formula & space group & functional & remark & result \\
\hline
NbV2Te6 & C2/m & r2SCAN+rVV10 & - & normalized volume derivative of the magnetic moment, (V/M)(dM/dV) 0.34; bulk modulus (K) 29.4 GPa \\
Ti2Fe3Ge & P63/mmc & r2SCAN & - & normalized volume derivative of the magnetic moment, (V/M)(dM/dV) 1.75; bulk modulus (K) 147 GPa \\
CrTi3Te8 & R-3m & r2SCAN+rVV10 & - & normalized volume derivative of the magnetic moment, (V/M)(dM/dV) 0.19; bulk modulus (K) 25.4 GPa \\
YFeRuB2 & I-4m2 & r2SCAN & - & normalized volume derivative of the magnetic moment, (V/M)(dM/dV) -0.35; bulk modulus (K) 101 GPa \\
Y2ScTe4 & C2/m & r2SCAN+rVV10 & - & normalized volume derivative of the magnetic moment, (V/M)(dM/dV) 6.20; bulk modulus (K) 43.0 GPa \\
Y5ScAl4 & P4/mmm & r2SCAN & - & normalized volume derivative of the magnetic moment, (V/M)(dM/dV) 0.35; bulk modulus (K) 61.1 GPa \\
TbFe6Ga6 & Immm & r2SCAN & 4f moments left out & normalized volume derivative of the magnetic moment, (V/M)(dM/dV) 1.15; bulk modulus (K) 122 GPa \\
YRuZn & Imma & r2SCAN & - & normalized volume derivative of the magnetic moment, (V/M)(dM/dV) 3.20; bulk modulus (K) 118 GPa \\
VCrC & Fdd2 & r2SCAN & - & normalized volume derivative of the magnetic moment, (V/M)(dM/dV) 6.43; bulk modulus (K) 182 GPa \\
Sc6FeAl2 & P-62m & r2SCAN & - & normalized volume derivative of the magnetic moment, (V/M)(dM/dV) 1.58; bulk modulus (K) 68.8 GPa \\
Ba2BiNiO6 & Fm-3m & r2SCAN+U & - & normalized volume derivative of the magnetic moment, (V/M)(dM/dV) 2.04 \\
Ti3TaCo2 & P4/mmm & r2SCAN & - & normalized volume derivative of the magnetic moment, (V/M)(dM/dV) 1.83; bulk modulus (K) 159 GPa \\
CrSb2Se4 & C2/m & r2SCAN+rVV10 & - & normalized volume derivative of the magnetic moment, (V/M)(dM/dV) 0.04; bulk modulus (K) 25.9 GPa \\
Fe2Co5Si & Pbam & r2SCAN & - & normalized volume derivative of the magnetic moment, (V/M)(dM/dV) 0.75; bulk modulus (K) 201 GPa \\
Y5Mg4Au & P4/mmm & r2SCAN & - & normalized volume derivative of the magnetic moment, (V/M)(dM/dV) 1.32; bulk modulus (K) 49.8 GPa \\
Sc4Mn4Si7 & I4/mmm & r2SCAN & - & normalized volume derivative of the magnetic moment, (V/M)(dM/dV) 2.23; bulk modulus (K) 111 GPa \\